DFT results

Crystal; Symmetry; Theory; Formation enthalpy [eV atom⁻¹]
PbAlO(BO3); Pnma; r²SCAN+D3; -2.56